Task: estimate the r2SCAN+rVV10 result for cubic RbH(100) on cubic CdSe(110).
Answer: W$_{sep}$ 0.494 J/m^2, shortest interfacial contact distance 1.82 Å and interface dipole Δ -2.24 eV

Q: What does DFT-r2SCAN give for the (110) facet of orthorhombic perovskite NbEuO$_3$ (O termination above EuO)?
A: The vacuum work function is 2.49 eV.

Task: estimate the DFT-HSE06 result for Sn$_3$PbTe$_4$ (Cmmm, orthorhombic).
Answer: theoretical smallest direct gap 0.24 eV and theoretical electronic band gap E$_g$ with SOC included 0.00 eV

Task: estimate the DFT-r2SCAN result for CuPt$_6$Fe$_3$ (P2$_1$/m, monoclinic).
Answer: theoretical electronic band gap E$_g$ with SOC included 0.00 eV

Q: What does DFT-r2SCAN give for AuPd$_2$Mg$_6$ (P4$_2$/mnm, tetragonal) (remark: metallic, and in good metals electrons carry most of the heat)?
A: The ratio of bulk modulus to shear modulus is 2.26, the v$_l$ is 4.39 km s⁻¹, the speed of sound (transverse waves) is 2.31 km s⁻¹, the mean sound velocity v$_m$ is 2.59 km s⁻¹, the T$_{Debye}$ is 294 K and the minimum lattice thermal conductivity κ$_{min}$ is 0.73 W m⁻¹ K⁻¹.

Task: estimate the r2SCAN with HSE06 band edges result for F on O's site in Na3AgO2 (Ibam) (in the growth that favours it most) (remark: further charges may be stable).
Answer: formation energy at the VBM for charge state +1 0.63 eV and formation energy at the VBM for charge state -1 4.37 eV

Q: What does DFT-r2SCAN give for the (11$\bar{2}$0) facet of PtIrMg$_4$Si$_2$ (P$\bar{6}$m2, hexagonal) (4.2 Å thick)?
A: The surface energy σ is 1.32 J/m^2.

Task: estimate the DFT-r2SCAN result for Ru$_3$Nb on amorphous HfSiO$_4$ (remark: a learned potential made the glass; this method failed a lab check: effective work function on HfO₂).
Answer: Φ$_m$,eff 4.528 eV